Calculated properties

Mo8P5 [Pm] | r2SCAN meta-GGA | cell volume V (13 atoms): 185.8 Å³
AgTcF7 [P-1] | r2SCAN+rVV10 | cell volume V: 270.4 Å³ | number of atoms in the cell: 18
Sr2SnBiP2 [P4mm] | r2SCAN+SOC | cell volume V (Z = 1): 178.5 Å³ | volume per atom: 29.75 Å³
In2BiP [I-42d] | r2SCAN+rVV10 | cell volume V: 495.7 Å³ | number of formula units Z: 4
Cs7Mo3O13 [P-1] | r2SCAN+U | cell volume V (Z = 2): 1109 Å³ | volume per atom: 24.10 Å³
Ga4In2PSb5 [P3m1] | GGA-PBEsol | cell volume V (12 atoms): 349.0 Å³
zinc-blende SiGe [F-43m] | DFT-LDA | cell volume V: 164.7 Å³ | number of formula units Z: 4
TiNb3CN3 [Pm-3m] | HSEsol | cell volume V: 81.80 Å³ | number of formula units Z: 1
ZrTaC2 [R-3m] | vdW-DF2 | cell volume V (hexagonal axes): 305.8 Å³ | number of atoms in the cell: 24
TaRh [P2_1/m] | MS0 | cell volume V (Z = 2): 62.11 Å³
KNaZnSe2 [C2/c] | PET-OMat-S (machine-learned potential) | cell volume V (20 atoms): 580.6 Å³
Ag2Cu2O2(SeO3) [P-1] | r2SCAN+rVV10 | cell volume V (80 atoms): 1018 Å³ | volume per atom: 12.73 Å³
Ti6AlSn [P-6m2] | r2SCAN meta-GGA | cell volume V: 137.9 Å³ | number of formula units Z: 1 | volume per atom: 17.24 Å³
L11 PtCu | PET-MAD-S 1.6 (machine-learned potential) | cell volume V (hexagonal axes): 81.62 Å³ | number of formula units Z: 3
green phase BaDy2CuO5 | HSE06+D3 | cell volume V: 473.8 Å³ | number of formula units Z: 4 | volume per atom: 13.16 Å³
Rh2NiAl4 [R-3m] | PET-OMat-S (machine-learned potential) | cell volume V (hexagonal axes, Z = 3): 302.9 Å³
HfSnO4 [Cmmm] | CHGNet 0.3.0 (machine-learned potential) | cell volume V (12 atoms): 152.1 Å³
NiCoFe4O8 [R3m] | r2SCAN+U | cell volume V (hexagonal axes, Z = 3): 445.2 Å³
CaCuAl [P4/nmm] | AM05 | cell volume V (6 atoms): 120.3 Å³
ZrNi2Sn [Fm-3m] | SevenNet-l3i5 (machine-learned potential) | cell volume V: 251.6 Å³ | number of formula units Z: 4
Ni5Rh5Ir2 [C2/m] | r2SCAN meta-GGA | cell volume V (Z = 2): 302.9 Å³
Na2SiS3 [Cmc2_1] | r2SCAN meta-GGA | cell volume V: 572.9 Å³ | number of atoms in the cell: 24 | volume per atom: 23.87 Å³
TiRuPtAl [P4mm] | SevenNet-l3i5 (machine-learned potential) | cell volume V (Z = 1): 59.52 Å³ | volume per atom: 14.88 Å³
yttrium oxyhydroxide [Pmn2_1] | r2SCAN+rVV10 | cell volume V (Z = 2): 91.60 Å³